Computed values

Q: What does r2SCAN give for Pt2W3O12 (space group Cmm2)?
A: The total magnetic moment per formula unit is 0.00 μB.

Q: What does LDA give for NiPt2Fe (space group P4/mmm)?
A: The total magnetic moment per formula unit is 4.53 μB.

Q: What does SCAN give for CaMnF6 (space group Fm-3m) (remark: other calculations of this phase find no net moment)?
A: The total magnetic moment per formula unit is 3.00 μB.

Q: What does r2SCAN+D4 give for LiCuVO4 (space group Imma) (remark: in its own antiferromagnetic order)?
A: The total magnetic moment per formula unit is 0.00 μB.